DFT results

Sr2PdP (P21/m) / r2SCAN+rVV10 / saturation magnetisation μ_0M_s 0.014 T / spin polarization at EF -3 %
trigonal Cs2LiLaI6 (P-3m1) / r2SCAN+rVV10 / ⟨V_Bader⟩(Cs) 43.6 Å^3 / ⟨V_Bader⟩(Li) 4.2 Å^3 / ⟨V_Bader⟩(La) 22.3 Å^3 / ⟨V_Bader⟩(I) 53.7 Å^3
hexagonal Nb4C2SiGe (P-6m2), P substitutional on C (P_{C}), substituted fraction x = 1/8 / r2SCAN / lattice parameter along the a axis 3.298 angstrom / c 12.32 angstrom / mean dopant–neighbour distance over the 6 closest atoms 2.368 angstrom / per-atom volume change ΔV/V0 2.599 %
trigonal MgSnSe2 (P3m1) / r2SCAN / calculated density 4.452 g/cm3 / mean distance to the closest neighbouring atom 2.647 angstrom / lattice parameter along the a axis 4.197 angstrom / c 7.357 angstrom / mean first-shell distance at the Se site 2.689 angstrom
a-Si0.86N0.14 (2.344 g/cm3) / r2SCAN+rVV10 (remark: a learned potential made the glass) / harmonic heat capacity at 100 K 0.274 kJ/(kg K) / harmonic heat capacity at 150 K 0.443 kJ/(kg K) / harmonic heat capacity at 200 K 0.570 kJ/(kg K) / harmonic heat capacity at 250 K 0.662 kJ/(kg K) / harmonic heat capacity at 300 K 0.727 kJ/(kg K) / harmonic heat capacity at 400 K 0.808 kJ/(kg K)
cubic Mn2FeSi (F-43m) / r2SCAN / g(EF) 0.39 per eV per atom
Ca2PbGeCl8 (P2/m) / r2SCAN shifted to the HSE06 gap with spin–orbit coupling / threshold energy for direct absorption of 1 per micrometer 4.18 eV / theoretical E_onset − Eg 0.42 eV / threshold energy for direct absorption of 10 per micrometer 4.54 eV / α_direct at λ = 589 nm 0.00 per μm / limiting efficiency of a 0.5-micrometre-thick solar cell based on the direct absorption spectrum 0.0 %
monoclinic RhAu2Zn6 (C2/m) / r2SCAN / spectral width of the hyperbolic regime 0.00 eV / average interband ε₂ between 800 and 2500 nm 33
cubic CeO2, neutral O monovacancy (V_{O}), O-rich growth conditions / r2SCAN / formation energy 3.2 eV
monoclinic Ag2B2SeS3 (C2), antisite Se on the B sublattice (Se_{B}), growth conditions giving the lowest defect formation energy / r2SCAN with HSE06 band edges / defect formation energy at mid-gap 1.73 eV
AgAlTe2 (I-42d), neutral Al vacancy, Al-rich / r2SCAN+rVV10 / formation energy 3.3 eV
monoclinic Nb2VSe6S3 (P21/m), double counting: fixed, bands: pbesol, kelvin: 600 / PBEsol+DMFT at 600 K with a fixed double counting, paramagnetic / band gap of the paramagnetic state from DMFT 0.0 eV / ratio of the DMFT effective mass to the band mass 2.69 / γ per formula unit (DMFT) 52.6 mJ/(mol K²) / largest long-lived local moment along one axis in paramagnetic DMFT 1.11 μ_B / largest equal-time local moment ⟨m_z²⟩^(1/2) from dynamical mean-field theory (DMFT) 1.95 μ_B
Sc5GeS5 (C2/m) / r2SCAN / superconducting Tc for a Coulomb pseudopotential of 0.10 0.00 K / superconducting Tc for a Coulomb pseudopotential of 0.16 0.00 K
a-Sr0.48Si0.47Ti0.05OxNy (N/(N+O) = 0.27) / r2SCAN (remark: a learned potential made the glass) / ΔEf -2.620 eV/atom
triclinic C4H14B5NO11 (P-1) / r2SCAN+rVV10 / electron effective mass at 19° from [10−1] 0.77 m₀ / electron effective mass at 24° from [1−11] 0.82 m₀ / conduction-band effective mass at 10° to the b direction 1.3 m₀
orthorhombic Si2(CN2)N2 (Aea2), interstitial Fe atom (Fe_{i}) / r2SCAN with HSE06 band edges / zero-phonon energy for hole capture at a centre of charge 0 3.09 eV / E_rel (h⁺ capture at q = 0) 1.16 eV / mean energy of the phonons coupled to hole capture by a centre of charge 0 81 meV / crossing-point barrier for nonradiative multiphonon hole capture by the center in charge state 0 0.80 eV / photoluminescence peak energy for radiative recombination of a valence-band hole with the defect in charge state 0 1.93 eV / luminescence band width at 300 K for capture of a hole by the defect with charge 0 0.75 eV
tetragonal CaNiGa5 (P4/mmm) / r2SCAN / principal EFG component Vzz at the Ca site 0.29 ×10²¹ V/m² / asymmetry parameter of the electric field gradient at Ca 0.00 / Ca NQCC (absolute value) 0.284 MHz / frequency of the uppermost Ca NQR line 0.061 MHz / principal EFG component Vzz at the Ni site -1.38 ×10²¹ V/m² / asymmetry parameter of the electric field gradient at Ni 0.00
beta-NaFeO2-type CdGeN2 / r2SCAN+rVV10, averaged at 300 K / mean hole effective mass mh* 1.47 m₀
CaBr4 (C2/m) / r2SCAN / incompressibility 11 GPa
Mg2AgGaTe4 (I-42m) / r2SCAN / incompressibility 41 GPa
orthorhombic Sn2TeSe (Pmc21) / HSE06 / theoretical Eg^dir 1.11 eV
monoclinic La2CrO6 (C2/c), n-type carriers / HSE06 with spin–orbit coupling (remark: The electrons are so heavy that they may hop rather than move in bands, which the calculation assumes) / thermopower S with 1e+18 carriers/cm³ at 900 K -876 μV K⁻¹ / thermopower S with 1e+19 carriers/cm³ at 900 K -678 μV K⁻¹ / thermopower S with 1e+20 carriers/cm³ at 900 K -480 μV K⁻¹ / thermopower S with 1e+21 carriers/cm³ at 900 K -282 μV K⁻¹
orthorhombic HfCu6Zn5 (Cmmm) / r2SCAN / Fermi-level DOS including spin-orbit effects 0.25 per eV per atom / spin-orbit-corrected cohesive energy E_coh 3.15 eV/atom
tetragonal MnNiRh2 (P4/mmm) / r2SCAN (remark: metallic, and in good metals electrons carry most of the heat) / bulk/shear modulus ratio 2.13 / longitudinal sound velocity 5.75 km s⁻¹ / vt 3.09 km s⁻¹ / mean sound velocity vm 3.45 km s⁻¹ / Debye temperature TD 439 K / glass limit of κ_lat 1.2 W m-1 K-1